First-principles data

According to GGA-PBE, cubic antiperovskite Ca3GeO has a unit cell volume (Z = 1) of 106.2 Å³ and a volume per atom of 21.24 Å³.
According to GGA-PBEsol, Ti2RhAu3 [P4mm, No. 99] has a cell volume V (6 atoms) of 96.03 Å³.
According to r²SCAN, perovskite KMgF3 has a unit cell volume (Z = 1) of 62.59 Å³ and a volume per atom of 12.52 Å³.
According to PBE+U, Eu2Cu2Cd [P4/mbm] has a unit-cell volume (10 atoms) of 254.8 Å³.
At the GGA-PBEsol level, Ta5ZrC3 [P3m1, No. 156] shows a volume of the conventional unit cell (Z = 1) of 126.2 Å³.
According to r²SCAN, LaY2In3 [P4/mmm, No. 123] has a cell volume of 167.5 Å³ and a number of atoms in the cell of 6.
At the r²SCAN level, rosiaite-type CaSb2O6 shows a conventional cell volume of 120.4 Å³ and a number of formula units Z of 1.
According to DFT-LDA, rock-salt KI has a conventional cell volume (Z = 4) of 316.9 Å³ and a volume per atom of 39.61 Å³.